First-principles data

orthorhombic Co3FeMnPd3 (space group Pmmm) by PW91 (remark: another spin order may be lower) => net magnetic moment 11.25 μB/formula unit
hexagonal AgCo7 (space group P-6m2) by SOGGA (remark: another spin order may be lower) => total spin moment 11.41 μB per formula unit